First-principles data

## rhombohedral ordered In0.75Ga0.25P (space group R3m, #160)
DFT-PBEsol results
unit cell volume (hexagonal axes): 576.1 Å³
number of atoms in the cell: 24

## hcp Ar
r²SCAN+D3(BJ) results
conventional cell volume (2 atoms): 74.32 Å³